Computed values

La1 Mn1 O6 Sr1 Ta1 [Pc] was studied in r²SCAN+U, where its total magnetic moment equals 0.00 μB/formula unit.
Within r2SCAN, Ba1 Mo3 Te3 [P63/m] is found to have a magnetic moment of 0.00 μB per formula unit.
Al1 Ir1 Se3 [R3m] was studied in r²SCAN+rVV10, where its total magnetic moment per formula unit equals 0.00 μB.
Within r²SCAN+U, F8 Ni2 Pt1 [C2/m] is found to have a net moment per formula unit of 0.00 μB.
Sc5MgIn6 [Immm] was studied in r2SCAN, where its total magnetic moment equals 0.00 μB per formula unit.
Within r2SCAN, Fe1 Se2 Tl1 [Pna21] is found to have a magnetic moment of 0.00 μB/formula unit.
Within MS0, Co2 Hf2 In1 Ir2 Pb1 [P-4m2] (remark: another spin order may be lower) is found to have a total spin moment of 3.00 μB/formula unit.
Within r²SCAN+rVV10, Bi1 Na2 Sb1 Se4 [P2/m] is found to have a total magnetic moment of 0.00 μB/formula unit.
Within r²SCAN+rVV10, IrRh2Co3 [P1] (remark: another spin order may be lower) is found to have a magnetic moment per formula unit of 8.25 μB.
Mn2 Te5 V1 [C2/c] was studied in r²SCAN+rVV10, where its total magnetic moment equals 11.00 μB/formula unit.
Within HSE06+D3, bytízite (Cu3SbSe3) is found to have a total magnetic moment of 0.00 μB per formula unit.
Rb2NpO2F4 [C2/m] was studied in r²SCAN+U, where its net magnetic moment equals 1.00 μB per formula unit.
CuInCr4S8 [F-43m] was studied in r2SCAN, where its magnetic moment equals 0.00 μB/formula unit.
Within PBEsol, Ge1 Si7 Ta4 [C2] is found to have a total magnetic moment of 0.00 μB per formula unit.
Within r²SCAN+U+rVV10, Cl9 Mg2 Mn1 Rb3 [P-3m1] is found to have a total magnetic moment per formula unit of 0.00 μB.
Within r2SCAN, Dy2 Ge2 In1 [P4/mbm] (remark: 4f moments left out) is found to have a net magnetic moment of 0.00 μB/formula unit.
N32 Si15 Sn1 Zn16 [P1] was studied in r²SCANh, where its total magnetic moment equals 0.00 μB/formula unit.
Within PBE, Ca1 O4 Sr1 V1 [I4mm] (remark: other calculations of this phase find no net moment) is found to have a net magnetic moment of 0.85 μB/formula unit.
Within r2SCAN, NaSrPaZrO6 [P-1] is found to have a magnetic moment of 0.00 μB per formula unit.
Ga1 S8 Ti2 V2 [Imm2] was studied in HSE06 (remark: other calculations of this phase find no net moment), where its net magnetic moment equals 5.00 μB/formula unit.
Within r2SCAN, Si1 Ta1 Tm1 [P4/nmm] (remark: 4f moments left out) is found to have a magnetic moment of 0.60 μB/formula unit.
MnFePd6 [Fm-3m] was studied in LDA (remark: another spin order may be lower), where its total spin moment per formula unit equals 8.61 μB.
Within r2SCAN, EuMg2Ge2 [I4/mmm] (remark: another spin order may be lower) is found to have a net magnetic moment of 7.18 μB per formula unit.
Cs3 Ga1 O6 W1 [P1] was studied in r2SCAN, where its net magnetic moment equals 0.00 μB per formula unit.